Computed values

Crystal  Symmetry  Case  Theory  Remark  Lowest optical phonon at the zone centre (negative if imaginary) [cm⁻¹]
CV2  P-3m1, No. 164  ε_[11-20] = +2.4%, uniaxial  hybrid DFT (HSE06)  doubtful: the cells may differ in a second way, such as a distortion that only some of them made, so their differences needn't come from the stated change  246.2